DFT results

r2SCAN gives Sc4PSeS2 (No. 10) a C46 of 23.8 GPa.

PBEsol gives the Ti10O19 (010) surface (No. 12) a work function φ of 4.3 eV.

r2SCAN predicts that Cd3Zn5S6Se2 (P3m1) has a lowest optical-branch frequency at the BZ center (negative for an imaginary mode) of 21.17 1/cm.

r2SCAN predicts that Y2IrInC (No. 123) has a volume-normalized absorption cross section of a small nanosphere in water (400–700 nm) of 18 μm²/μm³ and a volume-normalized absorption cross section of a small nanosphere in water (700–1350 nm) of 8.5 μm²/μm³.

r2SCAN predicts that ScMgPt2Al2 (No. 164) has an abs(C_Q) for Mg of 2.33 MHz, a highest Mg NQR frequency of 0.700 MHz, a V_zz at the Al nucleus of 4.04 ×10²¹ V/m², an Al quadrupolar asymmetry parameter η_Q of 0.00, an abs(C_Q) for Al of 14.3 MHz and a highest Al NQR frequency of 4.30 MHz.

r²SCAN shifted to the HSE06 gap gives Ba2LaRuO6 (No. 148) a RI at 589 nm (polarization ⊥ c) of 2.36 and a RI at 589 nm (along c) of 2.35.

r2SCAN gives CsCd2 (No. 74) a mean atomic volume of 37 Å^3/atom.

r²SCAN+rVV10 with HSE06 band edges predicts that a H vacancy defect (Vac_H) in C20H14N2O8 (No. 2) (Wyckoff position 2i (0.38, 0.3, 0.01), chemical potentials set by the decomposition products) (remark: further charges may be stable) has a formation energy in the 0 charge state with the Fermi level at the valence band maximum of 1.53 eV and a formation energy in the -1 charge state with the Fermi level at the valence band maximum of 3.02 eV.